Computed values

HgZn2Se3 [Cc], Se on Hg's site; DD-RSH-CAM (remark: further charges may be stable); charge-state transition level (2+/1+) referenced to the VBM 0.30 eV; charge-state transition level (2+/1+) under the CBM 1.58 eV; charge-state transition level (1+/0) referenced to the VBM 0.57 eV; charge-state transition level (1+/0) under the CBM 1.31 eV; charge-state transition level (0/2−) referenced to the VBM 1.74 eV; charge-state transition level (0/2−) under the CBM 0.14 eV
GaGe2Sb [I-42d]; Boltzmann equation in r2SCAN+rVV10 (remark: without scattering by electrons); ratio of κL in the most conductive direction to that in the least conductive at 300 K (Boltzmann transport, r²SCAN) 1.05; minimum over directions of the lattice thermal conductivity κl at 300 K from r2SCAN Boltzmann transport 20.43 W/m-K; average κL at 300 K (BTE, r2SCAN) 21.16 W/m-K
wurtzite manganous oxide [P6₃mc]; r2SCAN+U; unsigned quadrupole coupling constant (QCC) of O 0.166 MHz; highest O NQR frequency 0.050 MHz
IrPbTe4 [P2/m]; rVV10; mean atomic volume 29.6 Å³/atom
SrAg₂Au₁₀ [Fmmm]; r²SCAN; enthalpy of formation -0.21 eV atom⁻¹
MgZnTeS [R3m]; r2SCAN+rVV10; total magnetic moment per atom 0.00 μB/atom
CaPtO₃ (110) (Cmcm)/CdSe (110) (F-43m) junction; r2SCAN+rVV10 with HSE06 band edges; valence-band offset (CaPtO₃ minus CdSe) 0.31 eV; conduction-band offset (CaPtO₃ minus CdSe) 2.03 eV
C15H10F3N5O2 [P-1]; r2SCAN+rVV10; distance to the convex hull 368 meV per atom; cohesive energy per atom 5.11 eV atom⁻¹; theoretical density 1.67 g/cc
D022 VPt3 [I4/mmm]; r²SCAN; calculated electronic band gap 0.00 eV
Mn₆Co₅Ga [Cmmm]; r2SCAN+DMFT at 600 K with a fixed double counting; smaller of the magnetic-ion shares of the valence and conduction band edge states in DMFT, taken as 0 when no gap exists or a wide band sets it 0.00 %; mean long-time local moment on manganese in dynamical mean-field theory 3.21 μB
Rb2SrSn2Te4 [C2/m]; r2SCAN+rVV10; calculated minimum direct energy gap 0.90 eV; calculated band-gap energy (incl. SOC) 0.81 eV
SrAl₂Te₂Se₂ [Pnc2]; PBEsol; mean nearest-neighbour (NN) distance of selenium for a coordination number of 2 2.419 Å
MgZnSe₂ [R3m]; r2SCAN+rVV10 with HSE06 band edges; n-type doping limit below the CBM -0.29 eV
film of Re on ZnO (0001); r²SCAN; interface energy E_int 0.73 J/m2
AgCuTiSe₃ [P2₁/m]; r²SCAN; distance to the convex hull 46 meV per atom; cohesive energy per atom 3.86 eV atom⁻¹; theoretical density 5.98 g/cc
CdMoF6 [R-3], -0.8% biaxial strain in the (0001) plane; r2SCAN+rVV10; mean atomic volume 13.8 Å³/atom
wurtzite zinc monoxide [P6₃mc], -0.8% biaxial strain in the (10-10) plane; r²SCAN; calculated direct gap Eg,dir 1.221 eV; vs experiment: unstrained ZnO (P63mc): band gap 3.2 eV (300 K)
orthorhombic calcium zirconium trioxide; optB86b-vdW; bulk modulus 158 GPa; vs experiment: bulk modulus 154 GPa (GdFeO3-type perovskite, isothermal, from high-pressure compression)
WMo2AlN4 [P3m1], (11-20) surface, 4.4 Å film; PBEsol (remark: doubtful: a missing or small moment may come from starting with too little spin, or none); mean density of states in a window of roughly ±0.2 eV centred on EF 0.283 states/eV per atom
PtRh₃ [P4/mmm]; PBEsol; mean atomic volume 13.9 Å³/atom
Mg₂GaCrN₄ [Pmn2₁]; r²SCAN; distance to the convex hull 70 meV per atom; cohesive energy per atom 4.36 eV atom⁻¹; theoretical density 4.00 g/cc
LaMgCoGa₂ [P4/mmm]; r²SCAN; EFG tensor eigenvalue Vzz for Ga -12.6 ×10²¹ V/m²; (Vxx − Vyy)/Vzz at the Ga site 0.61; unsigned quadrupole coupling constant (QCC) of Ga 52.0 MHz; highest Ga NQR frequency 27.6 MHz
La2ZnPtO6 [P21/c], Mg on La's site, in the growth that favours it most; r2SCAN with HSE06 band edges (remark: further charges may be stable); formation energy ΔEf with the Fermi level at the center of the bandgap 1.46 eV
Be₃PtTe₄ [P4₂/mmc]; r2SCAN+rVV10; shear elastic modulus 26 GPa; modulus of elasticity 70 GPa